Compound; Symmetry; Theory; Magnetic moment [μB/formula unit]
ZrTa2O7; Pnna; r2SCAN; 0.00
CaNb2O4; Pbcm; r2SCANh; 0.00